Computed values

crystal	symmetry	functional	unit cell volume [Å³]	number of formula units Z	volume per atom [Å³]
PbB2Se3S	C2	WC	291.2	2	20.80